Calculated properties

SevenNet-l3i5 (machine-learned potential) run on triclinic BaCa₅Ir₂O₁₂ (#1) finished: unit cell volume = 299.1 Å³, number of atoms in the cell = 20
r2SCAN+U+rVV10 run on orthorhombic Co₂HfSnO₆ (#31) finished: volume of the unit cell = 478.8 Å³, number of atoms in the cell = 40, volume per atom = 11.97 Å³
BEEF-vdW run on rhombohedral Ti₄VMo₃C₄ (#160) finished: volume of the conventional unit cell (hexagonal axes, Z = 3) = 453.5 Å³
PET-OMat-S (machine-learned potential) run on tetragonal MgCu₂PbTe₄ (#121) finished: unit cell volume = 503.8 Å³, number of atoms in the cell = 16